PET-MAD-S 1.6+D3(BJ) (machine-learned potential) run on Mg3ZnF8 (space group Immm) finished: volume of the unit cell (24 atoms) = 261.2 Å³, volume per atom = 10.88 Å³
PET-OMAD-S (machine-learned potential) run on orthorhombic Sr₆Zn₅Al (space group Cmmm) finished: volume of the unit cell = 678.1 Å³, number of atoms in the cell = 24
MACE-MPA-0+D3(BJ) (machine-learned potential) run on rhombohedral bismuth(III) telluride (space group R3̄m) finished: unit cell volume (hexagonal axes) = 508.2 Å³, number of formula units Z = 3
r²SCAN+rVV10 run on trigonal Sn₂Se₃Te (space group P3m1) finished: unit cell volume = 167.3 Å³, number of formula units Z = 1
PBEsol run on Ca3NdPd4 (space group P4/mmm) finished: unit cell volume = 169.9 Å³, number of formula units Z = 1
LDA run on hexagonal ScRuP (space group P6̄2m) finished: cell volume V (Z = 3) = 129.2 Å³, volume per atom = 14.35 Å³
GFN1-xTB (tight binding) run on trigonal TiSi₃C₄ (space group P3m1) finished: conventional cell volume (Z = 1) = 90.45 Å³, volume per atom = 11.31 Å³
r2SCAN run on triclinic BeAg₂GeTe₃Se (space group P1) finished: unit cell volume (8 atoms) = 217.8 Å³, volume per atom = 27.22 Å³
HSE06 run on tetragonal TiNb₅Sb₂ (space group P4̄m2) finished: unit-cell volume (8 atoms) = 144.2 Å³
BLYP run on orthorhombic NaBaP₃O₉ (space group P2₁2₁2₁) finished: unit cell volume (56 atoms) = 857.9 Å³
r2SCAN run on tetragonal Hf₃Ni₄ (space group I4/mmm) finished: unit-cell volume = 211.7 Å³, number of atoms in the cell = 14
r2SCAN run on triclinic BiHg₂BeF₇ (space group P1) finished: volume of the conventional unit cell (11 atoms) = 171.8 Å³, volume per atom = 15.62 Å³